Computed values

According to r²SCAN, V$_2$Mo$_2$C$_3$ [#139] has a unit cell volume (14 atoms) of 148.7 Å³ and a volume per atom of 10.62 Å³.